Simulation summary

DFT (r2SCAN) predicts that the lithium–vacancy complex (Li_i–Vac_Hf) in m-hafnium dioxide (remark: the host may rearrange around v_Hf–Li_i(+1); the host may rearrange around v_Hf–Li_i(0)) has a metastable (0/+1) charge transition level above the VBM of 0.61 eV.
DFT (r2SCAN) gives the vacancy–gallium complex (Vac_O–Ga_Hf) in ordered Hf0.5Zr0.5O2 in Pc, no. 7 (alloy in an ordered configuration) a metastable (0/+1) charge transition level above the VBM of 3.33 eV and a metastable (-1/0) charge transition level above the VBM of 2.56 eV.
hybrid DFT (HSE06) gives the vacancy–zinc complex (Vac_Ga–Zn_Ga) in InGaZnO4 (indium gallium zinc oxide) in P2/m, no. 10 (alloy in an ordered configuration) a metastable (-3/-2) charge transition level above the VBM of 1.72 eV and a metastable (-3/-2) charge transition level below the CBM of 1.26 eV.